[r2SCAN meta-GGA] La3GaSi2 (space group Pnma): mean-field ordering temperature = 252 K, bandwidth of spin-wave excitations = 373 meV